DFT results

formula  symmetry  method  result
AgMn3O8  C2/m  r2SCAN+U  ωp 0.64 eV; Fermi velocity vF (rms) 1.08 ×10⁵ m/s; ρ0λ product 144 ×10⁻¹⁶ Ω m²; smallest intraband plasma frequency 0.46 eV; highest plasma frequency ωp in any direction 0.87 eV; ρ0λ along the best axis 90.5 ×10⁻¹⁶ Ω m²
Ag4In5  C2/m  DFT (r2SCAN)  ωp 6.46 eV; Fermi velocity vF (rms) 10.4 ×10⁵ m/s; ρ0λ product 13.1 ×10⁻¹⁶ Ω m²; smallest intraband plasma frequency 5.89 eV; highest plasma frequency ωp in any direction 7.15 eV; ρ0λ along the best axis 10.8 ×10⁻¹⁶ Ω m²
La4Pd3Bi8  P-4m2  r2SCAN+rVV10  ωp 3.56 eV; Fermi velocity vF (rms) 4.68 ×10⁵ m/s; ρ0λ product 20.6 ×10⁻¹⁶ Ω m²; smallest intraband plasma frequency 1.44 eV; highest plasma frequency ωp in any direction 4.23 eV; ρ0λ along the best axis 14.7 ×10⁻¹⁶ Ω m²
Mg2MoPd9  P4/mmm  DFT (r2SCAN)  ωp 3.29 eV; Fermi velocity vF (rms) 3.12 ×10⁵ m/s; ρ0λ product 18.0 ×10⁻¹⁶ Ω m²; smallest intraband plasma frequency 2.10 eV; highest plasma frequency ωp in any direction 3.75 eV; ρ0λ along the best axis 15.1 ×10⁻¹⁶ Ω m²
Ag3Po2Cl2  C2/m  r2SCAN+rVV10  ωp 2.83 eV; Fermi velocity vF (rms) 4.17 ×10⁵ m/s; ρ0λ product 29.5 ×10⁻¹⁶ Ω m²; smallest intraband plasma frequency 1.72 eV; highest plasma frequency ωp in any direction 3.85 eV; ρ0λ along the best axis 17.9 ×10⁻¹⁶ Ω m²
Hf2MoGa5  I4/mmm  DFT (r2SCAN)  ωp 5.09 eV; Fermi velocity vF (rms) 6.00 ×10⁵ m/s; ρ0λ product 12.4 ×10⁻¹⁶ Ω m²; smallest intraband plasma frequency 4.14 eV; highest plasma frequency ωp in any direction 5.50 eV; ρ0λ along the best axis 10.8 ×10⁻¹⁶ Ω m²
Sr2RuGa2  C2/m  DFT (r2SCAN)  ωp 2.60 eV; Fermi velocity vF (rms) 3.21 ×10⁵ m/s; ρ0λ product 25.2 ×10⁻¹⁶ Ω m²; smallest intraband plasma frequency 1.63 eV; highest plasma frequency ωp in any direction 3.54 eV; ρ0λ along the best axis 13.7 ×10⁻¹⁶ Ω m²
Cu2CoGa  P4/mmm  DFT (r2SCAN)  ωp 6.35 eV; Fermi velocity vF (rms) 9.00 ×10⁵ m/s; ρ0λ product 11.8 ×10⁻¹⁶ Ω m²; smallest intraband plasma frequency 5.91 eV; highest plasma frequency ωp in any direction 6.55 eV; ρ0λ along the best axis 11.1 ×10⁻¹⁶ Ω m²
Mn3Fe  P4/mmm  DFT (r2SCAN)  ωp 3.34 eV; Fermi velocity vF (rms) 3.60 ×10⁵ m/s; ρ0λ product 17.0 ×10⁻¹⁶ Ω m²; smallest intraband plasma frequency 3.09 eV; highest plasma frequency ωp in any direction 3.79 eV; ρ0λ along the best axis 13.1 ×10⁻¹⁶ Ω m²
CaCoGa6  P4/mmm  DFT (r2SCAN)  ωp 5.17 eV; Fermi velocity vF (rms) 7.17 ×10⁵ m/s; ρ0λ product 13.8 ×10⁻¹⁶ Ω m²; smallest intraband plasma frequency 4.50 eV; highest plasma frequency ωp in any direction 5.47 eV; ρ0λ along the best axis 12.2 ×10⁻¹⁶ Ω m²
Sr3La3Si4  Amm2  DFT (r2SCAN)  ωp 0.65 eV; Fermi velocity vF (rms) 1.68 ×10⁵ m/s; ρ0λ product 220 ×10⁻¹⁶ Ω m²; smallest intraband plasma frequency 0.48 eV; highest plasma frequency ωp in any direction 0.79 eV; ρ0λ along the best axis 153 ×10⁻¹⁶ Ω m²
NbW4Ir5  P4/mmm  DFT (r2SCAN)  ωp 6.95 eV; Fermi velocity vF (rms) 7.54 ×10⁵ m/s; ρ0λ product 8.04 ×10⁻¹⁶ Ω m²; smallest intraband plasma frequency 5.36 eV; highest plasma frequency ωp in any direction 7.62 eV; ρ0λ along the best axis 6.58 ×10⁻¹⁶ Ω m²
CaIrCu  Imma  DFT (r2SCAN)  ωp 4.19 eV; Fermi velocity vF (rms) 4.41 ×10⁵ m/s; ρ0λ product 13.9 ×10⁻¹⁶ Ω m²; smallest intraband plasma frequency 3.03 eV; highest plasma frequency ωp in any direction 5.59 eV; ρ0λ along the best axis 8.67 ×10⁻¹⁶ Ω m²
Sc3GaTe2  C2/m  DFT (r2SCAN)  ωp 2.02 eV; Fermi velocity vF (rms) 4.39 ×10⁵ m/s; ρ0λ product 54.7 ×10⁻¹⁶ Ω m²; smallest intraband plasma frequency 1.87 eV; highest plasma frequency ωp in any direction 2.11 eV; ρ0λ along the best axis 48.9 ×10⁻¹⁶ Ω m²
Y2Pd5Ag  Pbam  DFT (r2SCAN)  ωp 4.17 eV; Fermi velocity vF (rms) 7.98 ×10⁵ m/s; ρ0λ product 23.5 ×10⁻¹⁶ Ω m²; smallest intraband plasma frequency 3.95 eV; highest plasma frequency ωp in any direction 4.29 eV; ρ0λ along the best axis 22.5 ×10⁻¹⁶ Ω m²
YbMg  Pm-3m  DFT (r2SCAN)  ωp 4.41 eV; Fermi velocity vF (rms) 4.26 ×10⁵ m/s; ρ0λ product 12.5 ×10⁻¹⁶ Ω m²
Sc3Zr  Imm2  DFT (r2SCAN)  ωp 2.48 eV; Fermi velocity vF (rms) 2.30 ×10⁵ m/s; ρ0λ product 20.2 ×10⁻¹⁶ Ω m²; smallest intraband plasma frequency 2.07 eV; highest plasma frequency ωp in any direction 2.76 eV; ρ0λ along the best axis 17.9 ×10⁻¹⁶ Ω m²
MgGa6Sn2  C2/m  DFT (r2SCAN)  ωp 7.64 eV; Fermi velocity vF (rms) 11.1 ×10⁵ m/s; ρ0λ product 9.90 ×10⁻¹⁶ Ω m²; smallest intraband plasma frequency 7.04 eV; highest plasma frequency ωp in any direction 8.31 eV; ρ0λ along the best axis 8.65 ×10⁻¹⁶ Ω m²
MgTi3Pd12  P4/mmm  DFT (r2SCAN)  ωp 3.09 eV; Fermi velocity vF (rms) 3.37 ×10⁵ m/s; ρ0λ product 20.4 ×10⁻¹⁶ Ω m²; smallest intraband plasma frequency 2.27 eV; highest plasma frequency ωp in any direction 3.43 eV; ρ0λ along the best axis 17.6 ×10⁻¹⁶ Ω m²
AlZr3N2  P6_3/mmc  DFT (r2SCAN)  ωp 2.71 eV; Fermi velocity vF (rms) 3.31 ×10⁵ m/s; ρ0λ product 24.1 ×10⁻¹⁶ Ω m²; smallest intraband plasma frequency 2.50 eV; highest plasma frequency ωp in any direction 2.81 eV; ρ0λ along the best axis 21.7 ×10⁻¹⁶ Ω m²
BaSrAuSi3  Fmmm  DFT (r2SCAN)  ωp 1.32 eV; Fermi velocity vF (rms) 3.21 ×10⁵ m/s; ρ0λ product 98.9 ×10⁻¹⁶ Ω m²; smallest intraband plasma frequency 1.03 eV; highest plasma frequency ωp in any direction 1.70 eV; ρ0λ along the best axis 63.4 ×10⁻¹⁶ Ω m²
Ca2Ni4ZnP3  P-4m2  DFT (r2SCAN)  ωp 4.13 eV; Fermi velocity vF (rms) 4.18 ×10⁵ m/s; ρ0λ product 12.8 ×10⁻¹⁶ Ω m²; smallest intraband plasma frequency 3.40 eV; highest plasma frequency ωp in any direction 4.45 eV; ρ0λ along the best axis 10.9 ×10⁻¹⁶ Ω m²
SrCo12B6  R-3m  DFT (r2SCAN)  ωp 2.57 eV; Fermi velocity vF (rms) 2.49 ×10⁵ m/s; ρ0λ product 22.6 ×10⁻¹⁶ Ω m²; smallest intraband plasma frequency 2.04 eV; highest plasma frequency ωp in any direction 2.80 eV; ρ0λ along the best axis 20.0 ×10⁻¹⁶ Ω m²
TiFe6Si5  Immm  DFT (r2SCAN)  ωp 0.63 eV; Fermi velocity vF (rms) 2.30 ×10⁵ m/s; ρ0λ product 425 ×10⁻¹⁶ Ω m²; smallest intraband plasma frequency 0.34 eV; highest plasma frequency ωp in any direction 0.74 eV; ρ0λ along the best axis 336 ×10⁻¹⁶ Ω m²
Ti6AuSb2  P-62m  DFT (r2SCAN)  ωp 2.64 eV; Fermi velocity vF (rms) 2.58 ×10⁵ m/s; ρ0λ product 18.5 ×10⁻¹⁶ Ω m²; smallest intraband plasma frequency 1.35 eV; highest plasma frequency ωp in any direction 4.16 eV; ρ0λ along the best axis 7.57 ×10⁻¹⁶ Ω m²
Sc3ZrAl2  P4/mmm  DFT (r2SCAN)  ωp 3.45 eV; Fermi velocity vF (rms) 3.86 ×10⁵ m/s; ρ0λ product 16.9 ×10⁻¹⁶ Ω m²; smallest intraband plasma frequency 1.96 eV; highest plasma frequency ωp in any direction 3.99 eV; ρ0λ along the best axis 13.0 ×10⁻¹⁶ Ω m²
ZrTi2Ga2  P4/mbm  DFT (r2SCAN)  ωp 2.26 eV; Fermi velocity vF (rms) 2.07 ×10⁵ m/s; ρ0λ product 20.8 ×10⁻¹⁶ Ω m²; smallest intraband plasma frequency 1.60 eV; highest plasma frequency ωp in any direction 3.20 eV; ρ0λ along the best axis 11.1 ×10⁻¹⁶ Ω m²
Ni3AuAs8  R-3  DFT (r2SCAN)  ωp 3.24 eV; Fermi velocity vF (rms) 4.85 ×10⁵ m/s; ρ0λ product 23.5 ×10⁻¹⁶ Ω m²; smallest intraband plasma frequency 3.23 eV; highest plasma frequency ωp in any direction 3.24 eV; ρ0λ along the best axis 23.4 ×10⁻¹⁶ Ω m²
Nb5GaSb2  I4/mcm  DFT (r2SCAN)  ωp 3.19 eV; Fermi velocity vF (rms) 3.97 ×10⁵ m/s; ρ0λ product 20.5 ×10⁻¹⁶ Ω m²; smallest intraband plasma frequency 2.95 eV; highest plasma frequency ωp in any direction 3.62 eV; ρ0λ along the best axis 16.7 ×10⁻¹⁶ Ω m²
Sr3YS4  Cmmm  r2SCAN+rVV10  ωp 3.42 eV; Fermi velocity vF (rms) 6.93 ×10⁵ m/s; ρ0λ product 29.4 ×10⁻¹⁶ Ω m²; smallest intraband plasma frequency 3.20 eV; highest plasma frequency ωp in any direction 3.62 eV; ρ0λ along the best axis 27.0 ×10⁻¹⁶ Ω m²
Ti6CoNi2  Amm2  DFT (r2SCAN)  ωp 2.23 eV; Fermi velocity vF (rms) 2.24 ×10⁵ m/s; ρ0λ product 24.5 ×10⁻¹⁶ Ω m²; smallest intraband plasma frequency 2.03 eV; highest plasma frequency ωp in any direction 2.34 eV; ρ0λ along the best axis 23.0 ×10⁻¹⁶ Ω m²
Cu2GaSe2S  Cc  DFT (r2SCAN)  ωp 2.63 eV; Fermi velocity vF (rms) 3.31 ×10⁵ m/s; ρ0λ product 25.1 ×10⁻¹⁶ Ω m²; smallest intraband plasma frequency 2.22 eV; highest plasma frequency ωp in any direction 3.04 eV; ρ0λ along the best axis 18.1 ×10⁻¹⁶ Ω m²